Simulation summary

Q: What does r²SCAN give for Mn13ZnSi21P in C2, No. 5?
A: The net magnetic moment is 0.0 μB/atom.

Task: estimate the PBE+D3(BJ) result for a 2D sheet of TiSnSe4 in C2/m, No. 12 (2 layers thick).
Answer: cleavage energy 0.4 J/m2

Task: estimate the r²SCAN result for Cu3ZrF13 in Cm.
Answer: net magnetic moment 0.0 μB/atom

Task: estimate the G0W0@r2SCAN, before the exciton result for RbZn2PS in I4mm, No. 107.
Answer: computed band gap by G0W0, before the exciton 3.13 eV

Task: estimate the GGA-PBEsol result for BaRh3Si2 in P6/mmm.
Answer: density 8.20 g/cm³ and states at Fermi level 0.27 per eV per atom

Q: What does r2SCAN+U give for Cs2Mn2O5 in I2_13, No. 199?
A: The formation energy is -1.7 eV/atom.

Task: estimate the rev-vdW-DF2 result for Ti2BBr2 in R-3m.
Answer: barrier to sliding 1.08 meV/Å² and barrier to sliding, at the harder gap if there are two 1.08 meV/Å²

Q: What does r²SCAN give for hexagonal tungsten monocarbide (ε_biax = +2.25% in the (10-10) plane, all other strains zero)?
A: The lowest optical phonon at the zone centre (negative if imaginary) is 491.7 cm⁻¹.

Q: What does r²SCAN give for Tb2MgPd in P4/mmm, No. 123 (remark: 4f moments left out)?
A: The net magnetic moment is 0.0 μB/atom.

Task: estimate the r2SCAN+U result for CuNiFe4O8 in C2/m, No. 12.
Answer: formation energy -1.5 eV/atom

Task: estimate the r²SCAN result for ZrNbB4 in P6/mmm, No. 191.
Answer: density 6.47 g/cm³, energy above competing phases -2 meV/atom, cohesive energy 7.06 eV/atom and states at Fermi level 0.23 per eV per atom

Task: estimate the r²SCAN result for a neutral vacant oxygen site in BaSnAs2O6 in R-3m, No. 166.
Answer: change of the net moment by a vacancy 0.00 μB